Within r2SCAN, Ca2PtSn (P21/m) is found to have a position of the reflectivity dip of 460 nm and a reflectivity at the dip of 31 %.
Ta2AuC (R-3m) was studied in r2SCAN, where its position of the reflectivity dip equals 430 nm and its reflectivity at the dip equals 42 %.
Within r2SCAN, Y$_2$PS (R-3m, No. 166) is found to have a position of the reflectivity dip of 630 nm and a reflectivity at the dip of 3 %.
Within r2SCAN, SrMg$_2$GaGe (I4mm, No. 107) is found to have a position of the reflectivity dip of 400 nm and a reflectivity at the dip of 43 %.
Nb$_2$Se$_3$S (P3m1, No. 156) was studied in r²SCAN+rVV10, where its position of the reflectivity dip equals 620 nm and its reflectivity at the dip equals 31 %.
Sr3FeGe2O9 (P-3m1) was studied in r²SCAN+U, where its position of the reflectivity dip equals 700 nm and its reflectivity at the dip equals 6 %.
La$_2$ZnGa (P4/mmm, No. 123) was studied in r2SCAN, where its position of the reflectivity dip equals 620 nm and its reflectivity at the dip equals 58 %.
Y$_2$ZnAl$_2$ (Immm, No. 71) was studied in r2SCAN, where its position of the reflectivity dip equals 420 nm and its reflectivity at the dip equals 43 %.
CaPdSi (P2$_1$3, No. 198) was studied in r2SCAN, where its position of the reflectivity dip equals 570 nm and its reflectivity at the dip equals 51 %.
Within r2SCAN, HfZr$_8$ (P6/mmm, No. 191) is found to have a position of the reflectivity dip of 630 nm and a reflectivity at the dip of 55 %.
Within r2SCAN, SrAg$_4$Sb$_2$ (R-3m, No. 166) is found to have a position of the reflectivity dip of 400 nm and a reflectivity at the dip of 43 %.
BaAg$_2$BiSb (P4/nmm, No. 129) was studied in r²SCAN+rVV10, where its position of the reflectivity dip equals 720 nm and its reflectivity at the dip equals 31 %.
PdCu3Al2 (Fddd) was studied in r2SCAN, where its position of the reflectivity dip equals 520 nm and its reflectivity at the dip equals 46 %.
Within r²SCAN+rVV10, YMgSb (I4/mmm, No. 139) is found to have a position of the reflectivity dip of 600 nm and a reflectivity at the dip of 35 %.
Ca$_4$TlPb$_3$ (P4/mmm, No. 123) was studied in r2SCAN, where its position of the reflectivity dip equals 430 nm and its reflectivity at the dip equals 32 %.
ScMgZn$_3$ (Cmcm, No. 63) was studied in r2SCAN, where its position of the reflectivity dip equals 530 nm and its reflectivity at the dip equals 56 %.
AgAl$_8$ (I4/mmm, No. 139) was studied in r2SCAN, where its position of the reflectivity dip equals 690 nm and its reflectivity at the dip equals 83 %.
Within r2SCAN, Mg$_2$Pd$_2$Si$_3$ (C2/m, No. 12) is found to have a position of the reflectivity dip of 600 nm and a reflectivity at the dip of 52 %.
Within r2SCAN, Sc$_3$Rh$_2$PdSn$_3$ (P-62m, No. 189) is found to have a position of the reflectivity dip of 440 nm and a reflectivity at the dip of 45 %.
Within r2SCAN, Sr$_2$MgGa$_2$ (C2/m, No. 12) is found to have a position of the reflectivity dip of 500 nm and a reflectivity at the dip of 51 %.
Sc$_3$RuRh$_2$Al$_3$ (P-62m, No. 189) was studied in r2SCAN, where its position of the reflectivity dip equals 640 nm and its reflectivity at the dip equals 41 %.
Ca$_5$Ga$_5$Sn (P-6m2, No. 187) was studied in r2SCAN, where its position of the reflectivity dip equals 570 nm and its reflectivity at the dip equals 54 %.
BaPtSb (I4$_1$md, No. 109) was studied in r²SCAN+rVV10, where its position of the reflectivity dip equals 430 nm and its reflectivity at the dip equals 29 %.
Within r2SCAN, Ba$_2$Pt$_4$AgSb$_3$ (P-4m2, No. 115) is found to have a position of the reflectivity dip of 420 nm and a reflectivity at the dip of 33 %.
Hf5Ru4Cu (P4/mmm) was studied in r2SCAN, where its position of the reflectivity dip equals 420 nm and its reflectivity at the dip equals 42 %.
NbMnFeGe (F-43m) was studied in r2SCAN, where its position of the reflectivity dip equals 500 nm and its reflectivity at the dip equals 46 %.
Within r2SCAN, Sr$_5$Mg$_4$Ag (P4/mmm, No. 123) is found to have a position of the reflectivity dip of 670 nm and a reflectivity at the dip of 46 %.
Within r2SCAN, Mg4Ni2Ga3 (C2/m) is found to have a position of the reflectivity dip of 520 nm and a reflectivity at the dip of 53 %.
NbMnIr$_2$ (P4/mmm, No. 123) was studied in r2SCAN, where its position of the reflectivity dip equals 700 nm and its reflectivity at the dip equals 56 %.
Within r2SCAN, Sc6Pt5Sn (P2/m) is found to have a position of the reflectivity dip of 440 nm and a reflectivity at the dip of 28 %.
Within r2SCAN, CaZn$_5$Ga$_7$ (Imm2, No. 44) is found to have a position of the reflectivity dip of 540 nm and a reflectivity at the dip of 81 %.
Within r2SCAN, NbCd$_3$ (Pm-3m, No. 221) is found to have a position of the reflectivity dip of 700 nm and a reflectivity at the dip of 39 %.